Simulation summary

r2SCAN+U run on Zn2Cr3O8 (space group P63mc), temp. 600 K finished: median MFP of heat-carrying phonons = 19 nm, v_median of heat-carrying phonons = 3.7 km/s, median τph (heat carriers) = 4.3 ps
Boltzmann equation in r2SCAN+rVV10 run on MgCd2ZnSe4 (space group I-4) finished: κL,max/κL,min at 300 K (r2SCAN, BTE) = 1.09, lattice thermal conductivity along the least conductive direction at 300 K (BTE, r2SCAN) = 4.80 W/m-K, r2SCAN+vdW average phonon linewidth-to-frequency ratio at 300 K = 1.5 %, r2SCAN BTE lattice thermal conductivity at 300 K, averaged over x, y and z = 5.07 W/m-K
r2SCAN with HSE06 band edges run on ordered GaAs0.75P0.25 (space group P-43m), As antisite on the Ga site (As_Ga) (remark: further charges may be stable) finished: (2+/+) charge transition level above the VBM = 0.43 eV, (2+/+) charge transition level below the CBM = 1.24 eV, (+/0) charge transition level above the VBM = 0.82 eV, (+/0) charge transition level below the CBM = 0.85 eV
r2SCAN+rVV10 run on LiMnAsO (space group Pmma) (remark: doubtful: it includes the strain energy of another functional's geometry) finished: formation energy = -1.4 eV per atom
DFT (LDA) run on ZrV5 (space group Cmmm) finished: calculated band gap Eg = 0.0 eV
DFT-r2SCAN run on In2TiO5 (space group Cmcm) finished: electron effective mass along c = 0.89 m_0, electron effective mass along [010] = 1.1 m_0, conduction-band effective mass along a = 1.2 m_0
r2SCAN with HSE06's shift run on amorphous Si14.4B13.9Al12.7O39.5N19.5 (remark: a learned potential made the glass) finished: calculated E_Tauc = 5.372 eV, RI at 633 nm = 1.715
DFT-HSE06 run on Rb2VO3 (space group Cmcm) finished: maximum absolute local magnetic moment on V (atomic-sphere integration) = 0.74 Bohr magnetons
DFT-r2SCAN run on LaFe2B6 (space group Immm) finished: elastic constant C11 = 373 GPa, elastic constant C12 = 105 GPa, elastic constant C13 = 62.0 GPa, elastic constant C22 = 331 GPa, elastic constant C23 = 101 GPa, elastic constant C33 = 515 GPa
DFT-PBEsol run on Cu2SnSTe2 (space group P3m1) finished: D_calc = 7.176 g/cm^3, mean NN distance = 2.633 Å, unit-cell parameter a = 3.840 Å, c-axis length = 9.658 Å, Cu-site bond length averaged over the 6 nearest neighbours = 2.655 Å
DFT-r2SCAN run on In in place of Ge or Si at the interface of C49-TiSi2(010) on Si0.5Ge0.5(001), 1.62×10¹⁴ per cm² (remark: a nearly equal site gives another shift; an idealized interface; this method failed its lab check) finished: impurity segregation energy (interface minus bulk Si0.5Ge0.5) = -0.96 eV, interface segregation energy relative to bulk C49-TiSi2 = -1.34 eV, ΔE_part = E_bulk(C49-TiSi2) − E_bulk(Si0.5Ge0.5) = 0.38 eV
r2SCAN+rVV10 run on Sr3BiSe4 (space group I4/mmm) finished: hyperbolic window width = 1.80 eV, mean interband ε″ (800–2500 nm) = 0.18